Ca3InAs2N (space group Immm, no. 71) by r²SCAN (remark: has imaginary modes; may be too low, without LO-TO splitting) -> maximum phonon frequency 550 cm-1
MgHgSn2P4 (space group I-4, no. 82) by r2SCAN+rVV10 -> maximum phonon frequency 380 cm-1, highest Γ-point LO phonon wavenumber 380 cm-1, DOS-weighted average phonon frequency ω_av 213 cm-1, Debye temperature from the mean phonon frequency 409 K, width of the widest forbidden frequency range between phonon bands 58 cm-1, ZPE 39.6 meV/atom
MgTiN2 (space group I4_1/amd, no. 141) by r²SCAN (remark: has imaginary modes; may be too low, without LO-TO splitting) -> maximum phonon frequency 712 cm-1
Ga2ZrI6 (space group R-3) by r2SCAN+rVV10 -> maximum phonon frequency 203 cm-1, highest Γ-point LO phonon wavenumber 203 cm-1, DOS-weighted average phonon frequency ω_av 85 cm-1, Debye temperature from the mean phonon frequency 162 K, width of the widest forbidden frequency range between phonon bands 35 cm-1, ZPE 15.7 meV/atom